First-principles data

| Formula | Symmetry | System | Functional | Remark | Result |
|---|---|---|---|---|---|
| Au7Li | I4/mmm | - | GGA-PBEsol | without LO-TO splitting | top zone-centre optical mode 317 cm^-1 |
| KHgF4 | I4/mcm | - | r²SCAN | - | EFG V<sub>zz</sub> (K) -1.14 ×10²¹ V/m²; EFG asymmetry (K) 0.00; K quadrupolar coupling constant C<sub>Q</sub> (absolute value) 1.67 MHz; position of the highest-frequency peak in the potassium NQR spectrum 0.834 MHz; EFG V<sub>zz</sub> (F) 18.6 ×10²¹ V/m²; EFG asymmetry (F) 0.06 |
| Y<sub>2</sub>O<sub>3</sub> glass | - | oxygen self-interstitial (O<sub>i</sub>), average over sites | HSE | this method missed its lab check; a learned potential made the glass; only 2 of 6 sites gave a value | vertical CTL (-2 → -1) vs. VBM 0.05 eV; vertical trap depth below the conduction band edge for q = -2 → -1 5.03 eV |
| NiZrF<sub>6</sub> | Fm-3m | - | r2SCAN+U | - | formation energy relative to the convex hull 23 meV per atom; density 3.41 g/cm³ |
| La<sub>2</sub>Zn<sub>2</sub>O<sub>5</sub> | Pnma | zirconium-on-lanthanum substitution (Zr<sub>La</sub>), growth conditions giving the lowest defect formation energy | r2SCAN with HSE06 band edges | - | defect formation energy ΔH<sub>D</sub>,q (q = +1, E<sub>F</sub> = E<sub>V</sub>) -0.43 eV; defect formation energy ΔH<sub>D</sub>,q (q = -1, E<sub>F</sub> = E<sub>V</sub>) 5.13 eV |
| Cu<sub>2</sub>CdSnSeSTe<sub>2</sub> | Cm | - | r²SCAN | - | wavenumber of the lowest-lying optical phonon at the Brillouin zone centre (negative if imaginary) 46.39 cm^-1 |
| Ca<sub>3</sub>Pd<sub>4</sub>Al<sub>7</sub> | C2/m | - | r²SCAN | - | shear elastic modulus 39.8 GPa; Young's modulus E 104 GPa; lateral contraction ratio ν 0.30; density 4.67 g/cm³; K 87.1 GPa; A^U 0.55 |
| F-43m ZnS(110) on P42/mnm TiO2(100) | - | - | r2SCAN+rVV10 | - | work per unit area to separate the interface into two free surfaces 0.243 J/m²; shortest film–substrate distance 2.11 Å; interface dipole Δ 0.209 eV |
| TaFe | Pm-3m | up-up-down-down spin configuration | DFT-LDA | doubtful | ΔE vs. the FM-start solution 46.98 meV per Fe atom |
| a-ZrO<sub>2</sub>/Al<sub>3</sub>Nb interface | - | - | r²SCAN | a learned potential made the glass; this method failed a lab check: effective work function on HfO₂ | metal gate effective work function 3.73 eV |
| Ca<sub>8</sub>NiIn<sub>2</sub> | C2/m | - | r²SCAN | - | avg. Bader vol. (Ca) 18.9 Å³; avg. Bader vol. (Ni) 61.6 Å³; avg. Bader vol. (In) 66.8 Å³ |
| RhCu<sub>3</sub>Al<sub>6</sub> | Pnnm | - | r²SCAN | - | formation energy from the elements -0.4 eV/atom |
| ScInTe2 | P-3m1 | 3 + 3 superlattice | GGA-PBEsol | - | calculated bandgap energy 0.0 eV |
| alpha-trisilicon tetranitride | - | boron-on-nitrogen substitution (B<sub>N</sub>), Wyckoff site 2a, x = 0, y = 0, z = 0.29 | r2SCAN with HSE06 band edges | - | zero-phonon line for hole capture in charge state -1 3.91 eV; structural relaxation energy after a defect of charge -1 captures a hole 1.16 eV; mean phonon energy of the q → q + 1 hole-capture transition with q = -1 67 meV; Huang–Rhys factor (lower bound) for hole capture in the -1 charge state 17.3; classical barrier height E<sub>b</sub> for nonradiative h⁺ capture at q = -1 1.64 eV; luminescence peak if a centre of charge -1 captures a hole radiatively 2.76 eV |
| BaIn<sub>2</sub> | Imma | - | MACE-MPA-0 (machine-learned potential) | without LO-TO splitting | top zone-centre optical mode 130 cm^-1 |
| chromium(III) vanadate | C2/m | - | r2SCAN+U shifted to the HSE06 gap | - | refractive index n (λ → ∞) 2.44; high-frequency relative permittivity 5.94; optical constant n at 589 nm 2.64; optical birefringence (λ → ∞) 0.226; 589 nm birefringence 0.292; threshold energy for direct absorption of 1 per micrometer 2.64 eV |
| La<sub>6</sub>CoRh<sub>2</sub>Au | R3 | - | r²SCAN | - | unscreened plasma energy of the conduction electrons 2.08 eV; minimum Drude plasma frequency over polarization directions 1.97 eV; energy of the lowest plasmon mode 10.74 eV; plasmonic FOM (−Re ε/Im ε) at 633 nm 0.08; total solar absorptance of an opaque surface 43 %; luminous transmittance of a 10 nm thick film 26 % |
| YPt2Cu2 | I4/mmm | - | r²SCAN | - | formation energy from the elements -0.6 eV/atom |
| ordered Ga<sub>0.75</sub>Al<sub>0.25</sub>BN<sub>2</sub> | P3m1 | mercury-on-boron substitution (Hg<sub>B</sub>) (site 1 of 4), 25% Hg-doped | TASK | - | total spin magnetic moment of the cell 1 Bohr magnetons; largest local magnetic moment (spin contribution) 0.835 Bohr magnetons |
| ordered Na<sub>3</sub>AlAs<sub>1.5</sub>P<sub>0.5</sub> | Cm | - | PET-OMAD-S+D3(BJ) (machine-learned potential) | doubtful: it relaxed to a cell whose proportions differ from the given one's by over 8% | arithmetic mean of the Voigt and Reuss shear moduli 16.09 GPa; isotropic Young's modulus in the Voigt–Reuss–Hill (VRH) scheme 40.46 GPa; highest Γ-point phonon frequency of the simulation cell 389.6 cm^-1; formation energy referenced to the Ibam phases of Na<sub>3</sub>AlAs<sub>2</sub> and Na<sub>3</sub>AlP<sub>2</sub> 0.603 meV per atom; Voigt-Reuss-Hill Poisson ratio ν<sub>VRH</sub> 0.257; v<sub>L</sub> (polycrystal) 4.126 km/s |
| Zn<sub>3</sub>Sb<sub>4</sub>O<sub>6</sub>F<sub>6</sub> | I-43m | - | GW (G₀W₀@r2SCAN) | - | calculated E<sub>g</sub> (direct) 5.70 eV; Z factor at the valence band edge 0.80; QP weight at the CBM 0.84; calculated band gap including spin-orbit coupling 5.66 eV; calculated direct gap E<sub>g</sub>,dir with spin-orbit coupling included 5.66 eV |
| ordered CuGa<sub>0.5</sub>Al<sub>0.5</sub>Te<sub>2</sub> | I-42m | - | r2SCAN+rVV10 | - | mean atoms-in-molecules (AIM) charge on Cu 0.20 e; mean atoms-in-molecules (AIM) charge on Ga 0.69 e; mean atoms-in-molecules (AIM) charge on Al 1.96 e; mean atoms-in-molecules (AIM) charge on Te -0.76 e |
| Hf4CuSi4 | C2/m | - | r²SCAN | - | mean atoms-in-molecules (AIM) charge on Hf 1.39 e; mean atoms-in-molecules (AIM) charge on Cu -0.57 e; mean atoms-in-molecules (AIM) charge on Si -1.25 e |
| Au<sub>2</sub>HgGeS<sub>2</sub>Se<sub>2</sub> | C2 | - | HSE | - | electron effective mass m* 0.47 m₀ |